First-principles data

Calculations on tetragonal TiRhCuAl [#99] with MACE-MPA-0 (machine-learned potential) yield a cell volume (Z = 1) of 56.15 Å³ and a volume per atom of 14.04 Å³.